According to r²SCAN+rVV10, Fm-3m LiBr(100) on I-42m Cu2HgSiTe4(001) has a work per unit area to separate the interface into two free surfaces of 0.219 J/m^2, a minimum atom–atom distance between film and substrate of 3.03 Å and an interface dipole potential of -0.369 eV. At the HSE06 level, a (110) slab of TaTcIrAl intermetallic (F4̄3m) (t_film = 8.7 Å) shows a density of electronic states g(E) within roughly 0.2 eV on either side of the Fermi level of 0.365 states/eV per atom. At the r²SCAN level, a (100) slab of magnesium cadmium zinc arsenide (MgCd₂ZnAs₄) (P2₁) shows a surface energy per unit area of 0.57 J/m^2. At the r²SCAN level, trigonal HoH₃ (remark: has imaginary modes; may be too low, without LO-TO splitting) shows a highest phonon frequency ω_max of 1449 cm-1.